1. Ag5InF8 (110) surface in C2/m, #12, half a layer of Ag termination above Ag and F, from the bulk band edges: DFT-HSE06 surface ionisation energy 7.8 eV
2. Zn2MnTa2O8 (010) surface in C2/c, #15, 2 O termination above Zn2MnO2 (out of Zn2MnTa2O2), 2 Ta (out of Zn2MnTa2O2) and 4 O, from the bulk band edges: r2SCAN+U surface ionisation energy 5.6 eV
3. Mg2TaN3 (010) surface in Cmc21, #36, Mg2TaN3 termination above Mg2TaN3, from the bulk band edges: DFT-HSE06 surface ionisation energy 5.0 eV
4. Ba4HfO6 (01-12) surface in R-3c, #167, half a layer of Ba termination above O, from the bulk band edges: DFT-r2SCAN surface ionisation energy 2.5 eV
5. C10H12CdN4O4 in P-1, (01-1) surface, ending in H over H (out of CONH), C, H, CO (out of C3O), O (out of CONH), H, Cd and N, from the bulk band edges: r2SCAN+rVV10 surface ionisation energy 5.9 eV
6. MgGa2S4 (magnesium thiogallate) in C2/c, #15, (010)-oriented surface, MgS2 termination above Ga2S2, from the bulk band edges: DFT-HSE06 surface ionisation energy 6.6 eV
7. stannite-type Ag2FeSnS4 (110) surface, FeSnS2 termination above Ag2S2, from the bulk band edges: DFT-r2SCAN surface ionisation energy 5.9 eV
8. Ag2MgSnS4 (112) surface in I-4, #82, half a layer of S termination above 2 S and Ag2MgSn, from the bulk band edges: DFT-HSE06 surface ionisation energy 7.0 eV
9. Bi2WO6 in Aea2, (100) surface, ending in half a plane of O over O, from the bulk band edges: DFT-HSE06 surface ionisation energy 7.9 eV
10. chalcopyrite magnesium germanium phosphide (110) surface: r2SCAN+rVV10 surface ionisation energy 5.7 eV
11. LuCu2O4 in C2/c, (111) surface, ending in Cu over O, from the bulk band edges: DFT-HSE06 surface ionisation energy 6.1 eV
12. linnaeite (tricobalt tetrasulfide), (111)-oriented surface, half a layer of Co termination above S, from the bulk band edges: DFT-r2SCAN surface ionisation energy 5.9 eV
13. Zn2TeS (102) surface in I-42d, #122: DFT-r2SCAN surface ionisation energy 5.8 eV
14. SrTeO4 (strontium tellurate) in C2/c, #15, (001)-oriented surface, t_film = 8.2 Å: DFT (LDA) surface ionisation energy 6.0 eV
15. YAlH6 in R-3m, (11-20) surface: r2SCAN+rVV10 surface ionisation energy 5.9 eV
16. SiO2 in P21/c, (100) surface, ending in O over Si, from the bulk band edges: DFT-r2SCAN surface ionisation energy 9.8 eV; vs lab value: SiO2 (amorphous): surface ionisation energy 9.4 eV
17. RbNiVO4 (0001) surface in R-3, #148: r2SCAN+U surface ionisation energy 4.1 eV
18. Ca3Ge2As4 (010) surface in P21/c, #14, Ca2As2 termination above Ge, from the bulk band edges: DFT-r2SCAN surface ionisation energy 4.4 eV
19. YAgW2O8 (010) surface in C2/m, #12, Y termination above 2 O and W, from the bulk band edges: DFT-r2SCAN surface ionisation energy 5.2 eV
20. Sb2AsSe2 (100) surface in C2/m, #12, Se termination above Sb and As, from the bulk band edges: r2SCAN+rVV10 surface ionisation energy 4.9 eV
21. ZnBi2F12, O substitutional on F (site 2 of 6) in a sheet, 8.33% O doping: DFT-HSE06 ionisation energy 11.4 eV
22. Ba3GeO (010) surface in Pnma, #62, half a layer of Ba termination above O, from the bulk band edges: DFT-HSE06 surface ionisation energy 1.7 eV
23. AgB2S4O16 (110) surface in P-1, #2, O termination above half a layer of O, S (out of SO), O (out of SO), half a layer of O, O, B, S, O and O, from the bulk band edges: DFT-r2SCAN surface ionisation energy 9.2 eV
24. Cs2CdGeTe4 (011) surface in Fddd, #70: r2SCAN+rVV10 surface ionisation energy 4.3 eV
25. Sn2MoO6 in Cmmm, (023) surface: DFT-r2SCAN surface ionisation energy 4.8 eV
26. half-Heusler ScPdSb in F-43m, (100) surface, ending in Pd over ScSb, from the bulk band edges: DFT-HSE06 surface ionisation energy 3.7 eV
27. Cs2RbBiF6 (100) surface in Fm-3m, #225, RbBiF4 termination above F, from the bulk band edges: DFT-HSE06 surface ionisation energy 5.0 eV
28. Ca2Ta2O7 in Cmc21, (110) surface, ending in CaO over O, from the bulk band edges: DFT-r2SCAN surface ionisation energy 6.2 eV
29. BiSb3S6 in P21/m, (10-1) surface, ending in Sb over S and S, from the bulk band edges: DFT-HSE06 surface ionisation energy 5.3 eV
30. (SF6)(F2) in P-1, (010) surface: r2SCAN+rVV10 surface ionisation energy 9.5 eV
31. SrAg2SnSe2S2 (001) surface in C2, #5, half a layer of Sr termination above Se, Ag and SnS, from the bulk band edges: DFT-HSE06 surface ionisation energy 3.9 eV
32. LiAgSO4 in I-4, (100) surface, 7.6 Å film: DFT-PBEsol surface ionisation energy 6.6 eV